Computed values

compound  space group  system  theory  remark  result
Ag2MgSnS4  P-42m  V on Sn's site  r2SCAN with HSE06 band edges  -  unpaired electrons (charge +1) 0.00; unpaired electrons (charge 0) 1; unpaired electrons (charge -1) 2
As2Se3  P-1, No. 2  Al substituting for As (Al_As), 2i Wyckoff site with reduced coordinates (0.39, 0.69, 0.67)  r2SCAN+rVV10 with HSE06 band edges  further charges may be stable  unpaired electrons (charge 0) 0.00; unpaired electrons (charge -1) 1; unpaired electrons (charge -2) 0.00
BiMgVO5  P21/c, No. 14  Mg vacancy (Vac_Mg)  r2SCAN with HSE06 band edges  further charges may be stable  unpaired electrons (charge +3) 1; unpaired electrons (charge +2) 2; unpaired electrons (charge -1) 1; unpaired electrons (charge -2) 0.00
Cu2ZnSnSeS3  P1, No. 1  N substituting for S (N_S), 1a position with (x, y, z) = (0.11, 0.65, 0.74)  r2SCAN with HSE06 band edges  further charges may be stable  unpaired electrons (charge 0) 1; unpaired electrons (charge -1) 0.00
Be2PN3  Cmc21, No. 36  Be vacancy (V_Be)  r2SCAN with HSE06 band edges  -  unpaired electrons (charge -1) 1; unpaired electrons (charge -2) 0.00
stannite-type Cu2MgSnS4  -  Mg vacancy (V_Mg)  r2SCAN with HSE06 band edges  further charges may be stable  unpaired electrons (charge 0) 0.00; unpaired electrons (charge -1) 1; unpaired electrons (charge -2) 0.00
BaY2O4  Pnma  interstitial O  r2SCAN with HSE06 band edges  further charges may be stable  unpaired electrons (charge 0) 0.00; unpaired electrons (charge -1) 1; unpaired electrons (charge -2) 0.00
Mg2HgCdSe4  I-42m  Cr on Mg's site  r2SCAN+rVV10 with HSE06 band edges  -  unpaired electrons (charge +2) 2; unpaired electrons (charge +1) 3; unpaired electrons (charge 0) 4
ZnSnSbAs  Cc  Mn on Sn's site  r2SCAN+rVV10 with HSE06 band edges  further charges may be stable  unpaired electrons (charge -1) 4; unpaired electrons (charge -2) 5
MoO3-II  -  Cu in an interstitial position (Cu_i)  r2SCAN+rVV10 with HSE06 band edges  further charges may be stable  unpaired electrons (charge +3) 0.00; unpaired electrons (charge +2) 1; unpaired electrons (charge +1) 0.00; unpaired electrons (charge 0) 1
NaBa3TaO6  R-3c, No. 167  Ba-on-Na antisite (Ba_Na)  r2SCAN with HSE06 band edges  -  unpaired electrons (charge +1) 0.00; unpaired electrons (charge 0) 1; unpaired electrons (charge -1) 0.00
wurtzite ZnSe  -  Se-on-Zn antisite (Se_Zn)  r2SCAN with HSE06 band edges  -  unpaired electrons (charge +2) 0.00; unpaired electrons (charge +1) 1; unpaired electrons (charge 0) 0.00; unpaired electrons (charge -1) 1; unpaired electrons (charge -2) 0.00